Calculated properties

r2SCAN run on Ca-Pt-In compound CaPt₄In (F4̄3m) finished: absorptive part of the interband relative permittivity at 0.5 eV = 54, absorptive part of the interband relative permittivity at 0.75 eV = 74, absorptive part of the interband relative permittivity at 1 eV = 34, absorptive part of the interband relative permittivity at 1.25 eV = 30, absorptive part of the interband relative permittivity at 1.5 eV = 20, absorptive part of the interband relative permittivity at 2 eV = 29
r2SCAN+rVV10 shifted to the HSE06 gap run on C13H5F5O2 (P21) finished: direct optical absorption onset E_onset at 1 μm⁻¹ = 2.84 eV, computed onset–gap separation (E_onset − E_gap) = 0.00 eV, direct optical absorption onset E_onset at 10 μm⁻¹ = 2.84 eV, linear absorption coefficient (direct transitions, 589 nm) = 0.00 per μm